Computed values

When TlIrBr6 (space group C2/m) is calculated with r2SCAN+rVV10, the electron effective mass at 11° from the c axis is 1.1 mₑ, the electron mass parallel to the b-axis is 1.9 mₑ and the effective mass of electrons at an angle of 11° to the normal of the (100) plane is 9.6 mₑ.
We ran r2SCAN+rVV10 on YAgTe2 (space group P3m1) and found that its conduction-band effective mass parallel to the ab plane is 0.56 mₑ and its me* along c is 1.2 mₑ.
When CsBaYCl6 (space group P-31c) is calculated with r2SCAN+rVV10, the conduction-band effective mass parallel to the ab plane is 4.4 mₑ and the me* along c is 30 mₑ.
When C34H28O16 (space group P-1) is calculated with r2SCAN+rVV10, the electron effective mass along a is 0.88 mₑ.
When C2H3N (space group P21/c) is calculated with r2SCAN+rVV10, the electron effective mass at 6° from the c axis is 1.2 mₑ, the electron mass parallel to the b-axis is 2.5 mₑ and the effective mass of electrons at an angle of 6° to the normal of the (100) plane is 4.9 mₑ.
When Sc2I2Br (space group C2/m) is calculated with r2SCAN+rVV10, the electron mass parallel to the b-axis is 1.2 mₑ, the electron effective mass at 14° from the a axis is 2.3 mₑ and the me* at 14° from the ab-plane normal is 2.9 mₑ.
When Cs2Pu2O7 (space group C2/m) is calculated with DFT (r2SCAN), the electron mass parallel to the b-axis is 3.6 mₑ.
When TlReO2F4 (space group P-421m) is calculated with r2SCAN+rVV10, the conduction-band effective mass parallel to the ab plane is 9.3 mₑ.
We ran r2SCAN+rVV10 on CsHgIBr2 (space group P21/m) and found that its me* at 4° from the ab-plane normal is 0.37 mₑ, its electron effective mass at 4° from the a axis is 0.49 mₑ and its electron mass parallel to the b-axis is 0.86 mₑ.
When Tl2Mn2VSe4 (space group C2/m) is calculated with DFT (r2SCAN), the electron effective mass me* at 16° to [101] is 0.74 mₑ, the electron mass parallel to the b-axis is 0.77 mₑ and the electron effective mass me* at 20° to [10−1] is 1.1 mₑ.
We ran DFT (r2SCAN) on rutile HfO2 and found that its conduction-band effective mass parallel to the ab plane is 1.1 mₑ and its me* along c is 0.66 mₑ.
When ZrVO4 (space group C2/m) is calculated with r2SCAN+U, the electron mass parallel to the b-axis is 4.9 mₑ and the me* along c is 7.8 mₑ.
We ran r2SCAN+U+rVV10 on CrF5 (space group C2/c) and found that its conduction-band effective mass along the bc-plane normal is 5.5 mₑ, its electron mass parallel to the b-axis is 6.3 mₑ and its me* along c is 7.0 mₑ.
When C18H16ClN3O2 (space group P-1) is calculated with r2SCAN+rVV10, the me* along c is 4.8 mₑ, the conduction-band effective mass at 14° to the b direction is 17 mₑ and the effective mass of electrons at an angle of 7° to the normal of the (100) plane is 29 mₑ.
We ran r2SCAN+rVV10 on Ba2HOBr (space group P3m1) and found that its conduction-band effective mass parallel to the ab plane is 1.7 mₑ and its me* along c is 2.4 mₑ.
We ran r2SCAN+rVV10 on C12H21ClO3Sn2 (space group P-1) and found that its electron effective mass me* at 8° to [11−1] is 0.49 mₑ, its electron effective mass me* at 14° to [111] is 0.85 mₑ and its electron effective mass me* at 19° to [1−10] is 0.90 mₑ.
When Zr2TiSe6 (space group C2/m) is calculated with r2SCAN+rVV10, the electron mass parallel to the b-axis is 0.38 mₑ, the electron effective mass me* at 21° to [101] is 0.80 mₑ and the electron effective mass me* at 5° to [10−1] is 1.7 mₑ.
We ran r2SCAN+U on ZnFeP2O7 (space group P-1) and found that its electron effective mass me* at 17° to [01−1] is 0.54 mₑ, its electron effective mass me* at 7° to [1−1−1] is 0.60 mₑ and its electron effective mass at 14° from the a axis is 0.71 mₑ.
When PdO2 (space group Cmce) is calculated with r2SCAN+rVV10, the electron effective mass along a is 0.68 mₑ, the electron mass parallel to the b-axis is 1.0 mₑ and the me* along c is 1.0 mₑ.
We ran r2SCAN+rVV10 on Na2USb2S6 (space group C2/m) and found that its effective mass of electrons at an angle of 8° to the normal of the (100) plane is 13 mₑ and its electron mass parallel to the b-axis is 26 mₑ.
We ran DFT (r2SCAN) on Na2TiGeO5 (space group P4/nmm) and found that its conduction-band effective mass parallel to the ab plane is 3.3 mₑ and its me* along c is 24 mₑ.
We ran DFT (r2SCAN) on FrTa(AsO4)2 (space group C2/m) and found that its electron mass parallel to the b-axis is 0.63 mₑ and its electron effective mass along a is 0.92 mₑ.
We ran r2SCAN+rVV10 on C17H20AlNS (space group P-1) and found that its conduction-band effective mass at 15° to the b direction is 3.5 mₑ, its electron effective mass at 14° from the a axis is 19 mₑ and its me* at 15° from the ab-plane normal is 41 mₑ.
We ran r2SCAN+rVV10 on HgI3 (space group C2) and found that its effective mass of electrons at an angle of 4° to the normal of the (100) plane is 0.25 mₑ, its electron mass parallel to the b-axis is 1.3 mₑ and its electron effective mass at 4° from the c axis is 1.3 mₑ.
When CoSO4 (space group I-4) is calculated with r2SCAN+U, the conduction-band effective mass parallel to the ab plane is 15 mₑ.
We ran r2SCAN+U on Ag2Co2GeO6 (space group C2/m) and found that its me* at 2° from the ab-plane normal is 0.32 mₑ, its electron mass parallel to the b-axis is 0.46 mₑ and its electron effective mass at 2° from the a axis is 0.55 mₑ.
When BaSrZrS4 (space group I4mm) is calculated with r2SCAN+rVV10, the conduction-band effective mass parallel to the ab plane is 0.19 mₑ.
When Tl2USnS4 (space group P2/m) is calculated with r2SCAN+rVV10, the electron mass parallel to the b-axis is 3.1 mₑ, the electron effective mass at 14° from the c axis is 21 mₑ and the effective mass of electrons at an angle of 14° to the normal of the (100) plane is 36 mₑ.
When BaMnF6 (space group R-3m) is calculated with r2SCAN+U, the conduction-band effective mass parallel to the ab plane is 4.0 mₑ and the me* along c is 3.3 mₑ.
When RbMnAs2O7 (space group P-1) is calculated with r2SCAN+U, the electron effective mass me* at 12° to [1−10] is 0.72 mₑ and the electron effective mass me* at 13° to [110] is 1.4 mₑ.
When La3Ta2N5S2 (space group I4/mmm) is calculated with DFT (r2SCAN), the conduction-band effective mass parallel to the ab plane is 0.14 mₑ.
We ran r2SCAN+U+rVV10 on RbSrVCl6 (space group P312) and found that its conduction-band effective mass parallel to the ab plane is 21 mₑ and its me* along c is 7.3 mₑ.